AgNiTe2 in R-3m, #166 / r2SCAN meta-GGA / resistivity times mean free path along worst axis 17.4 ×10⁻¹⁶ Ω m² / spin polarisation of current 39 %
TiNb2Rh9 in P4/mmm, #123 / r2SCAN meta-GGA / resistivity times mean free path along worst axis 11.5 ×10⁻¹⁶ Ω m²
Ca2IrPd3Sn4 in P-4m2, #115 / r2SCAN meta-GGA / resistivity times mean free path along worst axis 115 ×10⁻¹⁶ Ω m²
La2Ag in P4/mmm, #123 / r2SCAN meta-GGA / resistivity times mean free path along worst axis 33.1 ×10⁻¹⁶ Ω m²
Y2ScNi in Pnma, #62 / r2SCAN meta-GGA / resistivity times mean free path along worst axis 37.2 ×10⁻¹⁶ Ω m²
CaMg9Ni3 in C2/m / r2SCAN meta-GGA / resistivity times mean free path along worst axis 18.3 ×10⁻¹⁶ Ω m²
TaV2Sn in P4/mmm, #123 / r2SCAN meta-GGA / resistivity times mean free path along worst axis 23.7 ×10⁻¹⁶ Ω m²
CaBi2 in I41/amd / r²SCAN+rVV10 / resistivity times mean free path along worst axis 151 ×10⁻¹⁶ Ω m²
Sr3Ga2Ge2 in Immm, #71 / r2SCAN meta-GGA / resistivity times mean free path along worst axis 285 ×10⁻¹⁶ Ω m²
Ca4AuIn3 in P4/mmm, #123 / r2SCAN meta-GGA / resistivity times mean free path along worst axis 19.4 ×10⁻¹⁶ Ω m²
Ca2Au4InGa3 in P-4m2, #115 / r2SCAN meta-GGA / resistivity times mean free path along worst axis 23.8 ×10⁻¹⁶ Ω m²
HoVB4 in Pbam, #55 / r2SCAN meta-GGA / resistivity times mean free path along worst axis 71.8 ×10⁻¹⁶ Ω m²
Sr2MgAg3Al4 in P-4m2, #115 / r2SCAN meta-GGA / resistivity times mean free path along worst axis 19.4 ×10⁻¹⁶ Ω m²
Sr2ZrIrO6 in P2_1/c, #14 / r2SCAN meta-GGA / resistivity times mean free path along worst axis 34.1 ×10⁻¹⁶ Ω m² / spin polarisation of current -100 %
La4Bi2PSe in P2/m, #10 / r²SCAN+rVV10 / resistivity times mean free path along worst axis 34.4 ×10⁻¹⁶ Ω m²
Ba3Cu2Sn4 in C2/m / r2SCAN meta-GGA / resistivity times mean free path along worst axis 70.7 ×10⁻¹⁶ Ω m²
Sr6Pd2PtN in P21/c / r2SCAN meta-GGA / resistivity times mean free path along worst axis 42.9 ×10⁻¹⁶ Ω m²
PtCu2Au3 in C2/m, #12 / r2SCAN meta-GGA / resistivity times mean free path along worst axis 14.5 ×10⁻¹⁶ Ω m²
Ni5GeSb in P4/mmm / r2SCAN meta-GGA / resistivity times mean free path along worst axis 13.9 ×10⁻¹⁶ Ω m²
Zr3AuAl3Si2 in P-62m, #189 / r2SCAN meta-GGA / resistivity times mean free path along worst axis 36.2 ×10⁻¹⁶ Ω m²
Ba5Ni in Cm, #8 / r2SCAN meta-GGA / resistivity times mean free path along worst axis 267 ×10⁻¹⁶ Ω m² / spin polarisation of current 23 %
IrPt2Sn4 in R-3m, #166 / r2SCAN meta-GGA / resistivity times mean free path along worst axis 29.5 ×10⁻¹⁶ Ω m²
YNi2Zn in P63/mmc / r2SCAN meta-GGA / resistivity times mean free path along worst axis 14.8 ×10⁻¹⁶ Ω m²
Y8PtP3Te4 in R-3m, #166 / r²SCAN+rVV10 / resistivity times mean free path along worst axis 41.5 ×10⁻¹⁶ Ω m² / spin polarisation of current -15 %
CaNi6P4 in P-6m2, #187 / r2SCAN meta-GGA / resistivity times mean free path along worst axis 16.1 ×10⁻¹⁶ Ω m²
Sr2RuCu3Ge4 in P-4m2, #115 / r2SCAN meta-GGA / resistivity times mean free path along worst axis 95.7 ×10⁻¹⁶ Ω m²
CrP4 in Cc, #9 / r2SCAN meta-GGA / resistivity times mean free path along worst axis 138 ×10⁻¹⁶ Ω m²
TaMn2Pd9 in P4/mmm, #123 / r2SCAN meta-GGA / resistivity times mean free path along worst axis 33.2 ×10⁻¹⁶ Ω m²
CaPt4Ga2Al in R-3m, #166 / r2SCAN meta-GGA / resistivity times mean free path along worst axis 20.0 ×10⁻¹⁶ Ω m²
Ta5Fe6Al in Immm, #71 / r2SCAN meta-GGA / resistivity times mean free path along worst axis 22.2 ×10⁻¹⁶ Ω m²
U2SbN2 in I4/mmm / r2SCAN meta-GGA / resistivity times mean free path along worst axis 66.9 ×10⁻¹⁶ Ω m² / spin polarisation of current 99 %
Fe2Pd3Au3 in Pmmm / r2SCAN meta-GGA / resistivity times mean free path along worst axis 50.0 ×10⁻¹⁶ Ω m²